Computed values

When Bi2Ga2Al2O9 in Pbam is calculated with DFT (r2SCAN), the hole mass (along a) is 1.1 m_e, the hole mass (along b) is 5.1 m_e and the hole mass (along c) is 5.6 m_e.

When orthorhombic zinc orthostannate (001) [spinel (100)] covered by orthorhombic gold(III) oxide (100) is calculated with r2SCAN+rVV10 with HSE06 band edges, the valence offset (film less substrate) is -0.401 eV and the conduction offset (film less substrate) is -0.716 eV.

We ran DFT (r2SCAN) on Mg5NiPt4 in P4/mmm and found that its volume is 15.1 Å³ per atom.

When Sr5CaAl2O8F2 in Fmm2 is calculated with DFT (r2SCAN), the electron density of states mass is 0.43 m_e, the effective density of conduction states at 300 K is 7e+18 per cm³, the distance to the next conduction band is 0.91 eV, the hole mass is 2.1 m_e, the hole density of states mass is 3.5 m_e and the effective density of valence states at 300 K is 1.7e+20 per cm³.

When HfGeS4 in Cmc21 is calculated with r2SCAN and r2SCAN+rVV10, the highest polar longitudinal frequency is 521 cm-1.

When a chlorine-on-oxygen substitution (ClO) in Al4GeO8 in C2/m (site 4i at 0.44 0 0.08, in the growth that favours it most) is calculated with r2SCAN with HSE06 band edges, the formation energy with Fermi level at valence band top (charge +1) is -0.98 eV and the formation energy with Fermi level at valence band top (charge -1) is 8.81 eV.

We ran DFT (r2SCAN) on WCr5 in Cmmm and found that its reflectance (450 nm) is 57 %, its reflectance (550 nm) is 59 %, its reflectance (633 nm) is 57 % and its reflectance (650 nm) is 57 %.

When NaNiP3O9 in R3 is calculated with r2SCAN+U, the other spins edge below the valence band top is 0.02 eV and the other spins edge above the conduction band bottom is 0.60 eV.